Calculated properties

With r²SCAN+U, we obtain for CrCsF6Mn in P4_122 a cell volume of 589.0 Å³ and a number of formula units Z of 4. With MACE-MPA-0 (machine-learned potential), we obtain for TaNb3Rh12 in Im-3m a cell volume of 477.8 Å³ and a number of formula units Z of 2. Calculations on YZr3 in P4/mmm with r²SCAN+SOC yield a cell volume (4 atoms) of 102.1 Å³ and a volume per atom of 25.53 Å³. With r²SCAN+rVV10, we obtain for GeS3 in C2 a cell volume (Z = 12) of 1164 Å³. Calculations on Al4V2O9 in P-3c1 with DFT-r2SCAN yield a cell volume (30 atoms) of 271.8 Å³. With DFT-PBEsol, we obtain for Al3As4In2P in Imm2 a cell volume (20 atoms) of 486.8 Å³. With SevenNet-l3i5 (machine-learned potential), we obtain for C11b AlCr2 a cell volume of 75.64 Å³ and a number of formula units Z of 2. Calculations on cupric selenide (CuSe) in I4/m with DFT (LDA) yield a cell volume (Z = 8) of 301.8 Å³ and a volume per atom of 18.87 Å³.